First-principles data

| Crystal | Symmetry | Functional | Result |
|---|---|---|---|
| AgAuMn | I4mm, No. 107 | DFT-PBEsol | unit cell volume (Z = 2) 95.73 Å³ |
| DyO15P5Rb2 | Cc, No. 9 | DFT (r2SCAN) | unit cell volume (Z = 4) 1283 Å³ |